First-principles data

Formula	Space group	Functional	Maximum ρλ over the transport axes [×10⁻¹⁶ Ω m²]
Ba₃LaIn₄	P4/mmm	r2SCAN	61.3